{"formula": "V₁₄WAl", "sg": "Cmmm", "xc": "r²SCAN", "remark": "metallic, and in good metals electrons carry most of the heat", "bulk/shear modulus ratio": 2.72, "longitudinal speed of sound [km/s]": 5.67, "transverse acoustic velocity [km/s]": 2.82, "mean sound speed [km/s]": 3.16, "Debye temp. [K]": 393, "minimum lattice thermal conductivity [W m-1 K-1]": 1.1}
{"formula": "Co₃Se₄O₁₀Cl₂", "sg": "C2/m", "xc": "r2SCAN+U", "bulk/shear modulus ratio": 1.78, "longitudinal speed of sound [km/s]": 4.24, "transverse acoustic velocity [km/s]": 2.40, "mean sound speed [km/s]": 2.67, "Debye temp. [K]": 323, "minimum lattice thermal conductivity [W m-1 K-1]": 0.83}
{"formula": "BaAg₂Sn₃", "sg": "P6/mmm", "xc": "r²SCAN", "remark": "metallic, and in good metals electrons carry most of the heat", "bulk/shear modulus ratio": 3.55, "longitudinal speed of sound [km/s]": 3.15, "transverse acoustic velocity [km/s]": 1.42, "mean sound speed [km/s]": 1.61, "Debye temp. [K]": 159, "minimum lattice thermal conductivity [W m-1 K-1]": 0.37}
{"formula": "AlTe", "sg": "C2/m", "xc": "r2SCAN+rVV10", "bulk/shear modulus ratio": 1.69, "longitudinal speed of sound [km/s]": 3.08, "transverse acoustic velocity [km/s]": 1.77, "mean sound speed [km/s]": 1.97, "Debye temp. [K]": 186, "minimum lattice thermal conductivity [W m-1 K-1]": 0.37}